First-principles data

Calculations on WFeRu₆ (P4/mmm) with PBEsol (remark: not the ground state) yield a total spin moment of 0.00 μB per formula unit. Calculations on Fe₂SbBr (R3̄m) with AM05 (remark: another spin order may be lower) yield a net magnetisation per formula unit of 4.97 Bohr magnetons. With r2SCAN, we obtain for CoRuRh₆ (P4/mmm) a net magnetic moment of 0.00 μB per formula unit. Calculations on Rb2TlSb3 (R3m) with r²SCAN+rVV10 yield a magnetic moment of 0.00 μB/formula unit. With r²SCANh, we obtain for Sc7GaAl24N32 (Cmm2) a net magnetic moment of 0.00 μB per formula unit. Calculations on Zr2ReCo3 (C2/m) with r2SCAN yield a net magnetisation per formula unit of 1.5 Bohr magnetons. Calculations on MgTaOs₂ (Fm3̄m) with r2SCAN yield a magnetic moment of 0.00 μB per formula unit. Calculations on YSb₂O₄Cl (P42₁2) with r2SCAN yield a total magnetic moment of 0.00 μB per formula unit. With r²SCAN+rVV10, we obtain for thallium(I) metaphosphate (TlPO₃) (Pnma) a total spin moment per formula unit of 0.00 μB. With r²SCAN+rVV10, we obtain for NaGeCl₃ (Pnma) a net moment of 0.00 μB/formula unit. With r²SCAN+rVV10, we obtain for Ag6MoBr12 (R-3) a net magnetic moment of 0.05 μB per formula unit. Calculations on Sr₄ZrCr₃O₁₂ (Cmmm) with r2SCAN (remark: another spin order may be lower) yield a magnetic moment of 6.0 μB per formula unit. Calculations on zirconium tungstomolybdate (ZrWMoO₈) (P2₁) with r²SCAN+rVV10 yield a total magnetic moment per formula unit of 0.00 μB. With r2SCAN, we obtain for BaLaF₅ (P2₁/c) a total magnetic moment of 0.00 μB/formula unit. With r2SCAN, we obtain for Ti₁₀RhSb₅ (I422) a net magnetic moment of 0.00 μB per formula unit. With r2SCAN, we obtain for LaIrPtGeSi (P4/nmm) a total spin moment per formula unit of 0.00 μB. Calculations on VMnCoIr₅ (P4/mmm) with r2SCAN yield a magnetic moment of 1.6 μB per formula unit. Calculations on Y5TaWO12 (P-1) with r2SCAN yield a net moment of 0.00 μB/formula unit. Calculations on Nd₂HPO₂ (Cmcm) with r²SCAN+D4 (remark: 4f moments left out) yield a net magnetic moment of 0.00 μB per formula unit. Calculations on RhCo₂ (P4/nmm) with AM05 (remark: another spin order may be lower) yield a net moment per formula unit of 3.31 μB. Calculations on GdGa3O6 (R3) with PBEsol+SOC (remark: another spin order may be lower) yield a total spin moment of 6.96 μB/formula unit. Calculations on NiZnAs (P4̄2m) with r2SCAN yield a total magnetic moment of 0.00 μB per formula unit. With r2SCAN, we obtain for Be2VN3 (Cc) a net magnetic moment of 0.00 μB per formula unit. Calculations on TlSe-type InGaTe₂ (I4/mcm) with HSE06 yield a total magnetic moment per formula unit of 0.00 μB. Calculations on VCrSe₄ (P2/m) with rVV10 (remark: doubtful: two programs disagree under rVV10; other calculations of this phase find no net moment) yield a total magnetic moment of 1.60 μB/formula unit. Calculations on stannite Cu2CdSiTe4 (I-42m) with HSEsol yield a net magnetisation per formula unit of 0.00 Bohr magnetons. With PBE, we obtain for L12 TaCo3 (Pm-3m) a total spin moment of 0.00 μB per formula unit. With PBEsol, we obtain for SrAl₆Si₄ (R3̄c) a net magnetic moment of 0.00 μB per formula unit. With r2SCAN, we obtain for Ta₄InSnB₄ (P6̄m2) a net moment of 0.00 μB/formula unit. Calculations on CsNiI₃ (P6₃/mmc) with r2SCAN yield a magnetic moment of 0.00 μB/formula unit. Calculations on LiTiVO₄ (P4₁22) with r2SCAN yield a magnetic moment per formula unit of 0.00 μB. Calculations on ScInS₂Cl₂ (Pmmn) with r2SCAN yield a magnetic moment of 0.00 μB/formula unit.